Simulation summary

crystal  symmetry  functional  result  measured
C10H16Cu3N10Zn  P-1, triclinic  r2SCAN+rVV10  effective DOS Nv (T = 300 K) 5.7e+20 cm^-3; energy offset ΔE to the next same-spin valence band 0.27 eV; absolute energy difference between the majority- and minority-spin VBMs 0.38 eV  -
AgTa(PO4)2  C2/m, monoclinic  r2SCAN meta-GGA  frequency of the highest polar LO mode 1281 cm-1  -
C4H10Cl4S2Te  P21, monoclinic  r2SCAN+rVV10 shifted to the HSE06 gap  real part of the refractive index at 589 nm with the electric field 55° off the a axis 2.13; n (E ∥ b, λ = 589 nm) 2.17; n (λ = 589 nm, E at 29° to c) 2.31  -
Ca3CuRhO6  C2/c  r2SCAN meta-GGA  Bader partial charge averaged over Ca sites 1.58 e; Bader partial charge averaged over Cu sites 1.07 e; Bader partial charge averaged over Rh sites 1.50 e; Bader partial charge averaged over O sites -1.22 e  -
4H-germanium  P63/mmc, hexagonal  r2SCAN meta-GGA  orientation-averaged linear CTE (100 K) 2.9 ppm/K; orientation-averaged linear CTE (200 K) 5.7 ppm/K; orientation-averaged linear CTE (300 K) 6.5 ppm/K; orientation-averaged linear CTE (400 K) 6.9 ppm/K; orientation-averaged linear CTE (500 K) 7.1 ppm/K; orientation-averaged linear CTE (700 K) 7.2 ppm/K  Ge (diamond cubic, Fd-3m): linear thermal expansion coefficient = 5.75 10⁻⁶/K (298 K)
W5Mo3  P4/mmm, tetragonal  r2SCAN meta-GGA  B0 303 GPa  -
ZrTi2Os3  P-3m1, trigonal  r2SCAN meta-GGA  mean density of states in a window of roughly ±0.4 eV centred on EF 0.199 states/eV per atom  -
HfCoSi2  Immm, orthorhombic  r2SCAN meta-GGA  real dielectric function ε1(633 nm) 10; imaginary part of the dielectric constant at a wavelength of 633 nm 17  -